crystal  space group  system  functional  result
hexagonal Ge2Sb2Te5  -  at a temperature of 300 K  r²SCAN+rVV10  median speed of heat-carrying phonons along the highest-κ direction 0.98 km s⁻¹; median phonon lifetime (heat-carrying modes, κ_max direction) 6.9 ps
Ca2BiI  P4/mmm, No. 123  ordered P2/m structure with 67% unlike-atom pairs  RPA@r²SCAN  total energy with respect to the R-3m-ordered phase 51.66 meV/atom
CuZnAl  Imm2, No. 44  -  DFT-r2SCAN  magnitude of the Zn quadrupole coupling constant 8.83 MHz; frequency of the uppermost Zn NQR line 2.47 MHz; V_zz at the Al nucleus -1.29 ×10²¹ V/m²; EFG asymmetry (Al) 0.39; magnitude of the Al quadrupole coupling constant 4.56 MHz; frequency of the uppermost Al NQR line 1.33 MHz
Ag2CuAl  P4mm, No. 99  -  MS-B86bl  formation energy from the elements -0.11 eV/atom